1. Fe₃Co₆GeSi₂ in P-3m1: SCAN (remark: another spin order may be lower) total magnetic moment 18.03 μB/formula unit
2. TiNbO₄ in I-4m2: vdW-DF total magnetic moment 0.65 μB/formula unit